## BiMgIrO6 (P-31c)
r2SCAN and PBEsol+U results
ν of the strongest IR band: 597 cm-1
absolute infrared intensity of the most intense band: 3976 km/mol
total integrated IR intensity: 16877 km/mol
highest polar longitudinal optical phonon frequency: 617 cm-1

## ScZrPd (Cmcm)
DFT (r2SCAN) results
plasma frequency: 3.56 eV
rms band velocity at the Fermi level: 3.64 ×10⁵ m/s
λ × ρ_0: 15.6 ×10⁻¹⁶ Ω m²
minimum plasma frequency: 1.90 eV
maximum plasma energy ħω_p: 4.40 eV
ρλ along the most favorable axis: 10.3 ×10⁻¹⁶ Ω m²